DFT results

Compound; Space group; System; Theory; Remark; Formation energy [eV/atom]
Fr4HBr3; Cmmm, no. 65; -; r2SCAN+rVV10; -; -1.49
NaPCO; R-3, no. 148; -; r2SCAN; -; -0.90
ZnErCsTe3; Cmcm, no. 63; -; r2SCAN; -; -1.31
CdAsI; P21/m, no. 11; -; rVV10; -; -0.43
C13H11F6N4P; P21/m, no. 11; -; r2SCAN+rVV10; -; -0.59
VHfO4; C2/m, no. 12; -; mBEEF; doubtful: it includes the strain energy of another functional's geometry; -3.21
Os2O3F7; P21/c; -; r2SCAN+rVV10; -; -1.67
Nb2W; I4/mmm; -; HSE06; -; -0.02
AlKTe2; I4/mcm, no. 140; -; r2SCAN; -; -0.96
SnZrS4; Cm, no. 8; -; rev-vdW-DF2; -; -1.04
Hf7Ca2O16; R-3, no. 148; -; r2SCAN; -; -3.74
HfScN2; R-3m, no. 166; -; HSE06; -; -2.00
PdCd7Ag16Ge8S32; P1, no. 1; -; r2SCANh; -; -0.45
Ni3Cr4Sc2C3; C2/c, no. 15; -; r2SCAN; -; -0.25
TiPb3O5; P21, no. 4; -; r2SCAN+rVV10; -; -1.96
La1.3Bi0.7Sn2O7; Fd-3m; random alloy; r2SCAN; The cell didn't keep the structure that is given, since the atoms of one kind of site moved 0.21 Å together, so its values are those of a distorted form; -2.40
HfMnGa; Amm2; -; r2SCAN; -; -0.39
C18H14Cl2OTi; P-1, no. 2; -; r2SCAN+rVV10; -; -0.23
FePt9Al2; P4/mmm; -; r2SCAN; -; -0.58
ordered ZrTe0.25Se0.75; I4mm, no. 107; -; RPA@r2SCAN; -; -1.24
VGa2CoTe6; P3m1, no. 156; -; r2SCAN+rVV10; -; -0.32
W2TaZrSi2; Fmm2, no. 42; -; MACE-MPA-0 (machine-learned potential); -; -0.43
ScFeGe; P4/nmm; -; r2SCAN; -; -0.59
TaV2N3; P63mc; -; MACE-MPA-0 (machine-learned potential); doubtful: it relaxed to a cell whose proportions differ from the given one's by over 8%; -0.88
Al2Ir3Zr; P4/mmm, no. 123; -; r2SCAN; -; -1.02
V2Se; P4/nmm, no. 129; -; r2SCAN+D3(BJ); -; -0.52
AuInSn; F-43m; -; HSE06; -; -0.18
Ti4ScHf3P4; I4mm, no. 107; -; r2SCAN+SOC; -; -1.22
Rh2CaO6; P-31m, no. 162; -; MACE-MPA-0 (machine-learned potential); -; -1.32
La3P2Se; Immm, no. 71; -; r2SCAN+rVV10; -; -2.04
Au4LaBa; P6/mmm, no. 191; -; r2SCAN; -; -0.86
Ni10LaSr; Pmmm, no. 47; -; r2SCAN; -; -0.11